First-principles data

[r²SCAN] Au2CrO2 in P-3m1: conventional cell volume = 65.39 Å³, number of formula units Z = 1
[PBEsol] Nb2Ru7Co in No. 156: conventional cell volume = 138.5 Å³, number of formula units Z = 1
[r2SCAN+rVV10] Ag2AuPS4 in No. 5: conventional cell volume (Z = 2) = 341.4 Å³
[PBEsol] LuScTa2O8 in P2: conventional cell volume (Z = 1) = 143.9 Å³
[r²SCAN] La2Te4O11 in C2/c: conventional cell volume (68 atoms) = 1092 Å³
[PBEsol] TiWO4 in No. 12: conventional cell volume (24 atoms) = 254.9 Å³
[SevenNet-0 (machine-learned potential)] TaW3C2 in P63/mmc: conventional cell volume = 154.0 Å³, number of atoms in the cell = 12
[HSE06] lithium orthothioborate (Li3BS3) in No. 62: conventional cell volume (Z = 4) = 505.7 Å³, volume per atom = 18.06 Å³
[optB86b-vdW] IrSeI in No. 216: conventional cell volume (Z = 16) = 1298 Å³, volume per atom = 27.04 Å³
[MACE-MPA-0 (machine-learned potential)] PbCa2CuSi2O8 in No. 164: conventional cell volume = 176.5 Å³, number of atoms in the cell = 14
[r²SCAN] Ca2RhCu3Ge4 in No. 115: conventional cell volume = 174.1 Å³, number of atoms in the cell = 10
[r²SCAN] Cd2HgZnTe2SeS in Pmm2: conventional cell volume (8 atoms) = 234.7 Å³
[r²SCAN] Ti3Nb3C2As2 in Cm: conventional cell volume (Z = 2) = 284.2 Å³, volume per atom = 14.21 Å³
[PET-OMat-S (machine-learned potential)] Ti6AlCdP in P-62c: conventional cell volume (18 atoms) = 306.0 Å³
[r2SCAN+rVV10] AgSe2 in No. 205: conventional cell volume = 271.2 Å³, number of atoms in the cell = 12, volume per atom = 22.60 Å³
[LDA] Hg2GeO4 in No. 70: conventional cell volume = 772.4 Å³, number of formula units Z = 8
[vdW-DF3-opt1] Hf4WS4Se6 in P3m1: conventional cell volume (Z = 1) = 334.9 Å³
[OFR2] VB2 in P63/mmc: conventional cell volume = 99.43 Å³, number of atoms in the cell = 12, volume per atom = 8.286 Å³
[r²SCAN] wurtzite zinc telluride: conventional cell volume = 114.3 Å³, number of atoms in the cell = 4
[r²SCAN] LaAgAl5 in No. 123: conventional cell volume = 142.8 Å³, number of formula units Z = 1, volume per atom = 20.40 Å³
[r²SCAN] Ti4CoNi in No. 216: conventional cell volume = 1407 Å³, number of formula units Z = 16
[SG4] Ba3Lu2O7 in No. 139: conventional cell volume (24 atoms) = 395.8 Å³, volume per atom = 16.49 Å³
[PBEsol] Mg3CuO4 in No. 221: conventional cell volume = 74.00 Å³, number of formula units Z = 1
[r2SCAN+D3(BJ)] TiIrRhCu in No. 47: conventional cell volume (Z = 1) = 53.40 Å³